Computed values

Within PBEsol, Zr$_{2}$VGe$_{6}$ (zirconium vanadium germanide) (space group C222, no. 21) is found to have a cell volume V (18 atoms) of 297.6 Å³.
Within r²SCAN+D3(BJ), WMoS$_{4}$ (tungsten molybdenum sulfide) (space group Cmm2, no. 35) is found to have a volume of the conventional unit cell of 218.4 Å³ and a number of formula units Z of 2.
Cd$_{4}$I$_{3}$P$_{2}$ (space group Pbca, no. 61) was studied in LAK, where its unit cell volume (72 atoms) equals 2244 Å³.
Within PBE+D3(BJ), S$_{3}$Sn$_{2}$Te (space group Pm, no. 6) is found to have a unit cell volume of 296.9 Å³ and a number of formula units Z of 2.
Se$_{2}$Te$_{2}$TiW (space group P3m1, no. 156) was studied in PBE+D3(BJ), where its cell volume V equals 136.0 Å³, its number of formula units Z equals 1 and its volume per atom equals 22.67 Å³.
Within r2SCAN, chalcopyrite silver indium telluride is found to have a cell volume (Z = 4) of 544.7 Å³ and a volume per atom of 34.04 Å³.
Within r2SCAN, the Hf-Mn-Ir compound Hf$_{2}$Mn$_{3}$Ir (space group R$\bar{3}$m, no. 166) is found to have a volume of the conventional unit cell (hexagonal axes, Z = 3) of 286.7 Å³.
Within HSEsol, the Pd-Cu compound PdCu$_{3}$ (space group P6$_{3}$/mmc, no. 194) is found to have a volume of the conventional unit cell of 98.30 Å³ and a number of formula units Z of 2.
cadmium(II) fluoride (CdF$_{2}$) (space group P4$_{2}$/mnm, no. 136) was studied in PET-MAD-S 1.6 (machine-learned potential), where its unit cell volume equals 91.37 Å³ and its number of atoms in the cell equals 6.
barium tritelluride (BaTe$_{3}$) (space group Cmcm, no. 63) was studied in PBEsol, where its cell volume equals 613.1 Å³ and its number of atoms in the cell equals 16.
Within r2SCAN, CLaSi$_{2}$Ta$_{2}$ (space group P4/mmm, no. 123) is found to have a unit cell volume (Z = 1) of 105.5 Å³ and a volume per atom of 17.59 Å³.
Within r2SCAN, the Ta-Mn-Fe-Al compound TaMnFeAl (space group F$\bar{4}$3m, no. 216) is found to have a unit cell volume (Z = 4) of 229.1 Å³ and a volume per atom of 14.32 Å³.
Rb$_{3}$Ta$_{3}$W$_{13}$S$_{32}$ (rubidium tantalum tungsten sulfide) (space group P$\bar{6}$, no. 174) was studied in r²SCAN+rVV10, where its cell volume equals 1226 Å³ and its number of atoms in the cell equals 51.
Within PBEsol+D3(BJ), SSeZn$_{2}$ (space group F$\bar{4}$3m, no. 216) is found to have a volume of the unit cell of 1329 Å³ and a number of formula units Z of 16.
BeCu$_{2}$PbTe$_{4}$ (beryllium copper lead telluride) (space group C2, no. 5) was studied in PBEsol, where its unit cell volume equals 433.9 Å³ and its number of formula units Z equals 2.
NaLiO$_{2}$ (sodium lithium oxide) (space group P$\bar{6}$m2, no. 187) was studied in r²SCAN+D3(BJ)-ATM, where its unit cell volume equals 42.95 Å³, its number of formula units Z equals 1 and its volume per atom equals 10.74 Å³.
Within PBEsol, Hf$_{3}$N$_{8}$Si$_{3}$ (space group Pm, no. 6) is found to have a unit cell volume of 181.6 Å³, a number of atoms in the cell of 14 and a volume per atom of 12.97 Å³.
O$_{6}$Si$_{2}$Ti (space group P$\bar{3}$1m, no. 162) was studied in MACE-MPA-0 (machine-learned potential), where its conventional cell volume (Z = 1) equals 79.50 Å³ and its volume per atom equals 8.834 Å³.
Cl$_{2}$H$_{6}$NP (space group C2/m, no. 12) was studied in r²SCAN+D4, where its volume of the unit cell equals 533.2 Å³ and its number of formula units Z equals 4.
NaClO2 (space group C2/c) was studied in r2SCAN, where its volume of the unit cell (Z = 4) equals 235.5 Å³ and its volume per atom equals 14.72 Å³.
Au$_{4}$TlPbSb$_{2}$ (gold thallium lead antimonide) (space group Pm, no. 6) was studied in r2SCAN, where its volume of the conventional unit cell (Z = 1) equals 208.2 Å³ and its volume per atom equals 26.02 Å³.
the Mg-Zr-Ir-Ga compound MgZrIrGa (space group F$\bar{4}$3m, no. 216) was studied in PBEsol, where its unit cell volume (16 atoms) equals 258.8 Å³.
NbSiC2 (space group Pm) was studied in PET-MAD-S 1.6 (machine-learned potential), where its volume of the unit cell equals 245.3 Å³ and its number of formula units Z equals 5.
Cu$_{2}$HgTiS$_{4}$ (copper mercury titanium sulfide) (space group I$\bar{4}$2m, no. 121) was studied in PET-OMAD-S (machine-learned potential), where its cell volume equals 312.8 Å³, its number of atoms in the cell equals 16 and its volume per atom equals 19.55 Å³.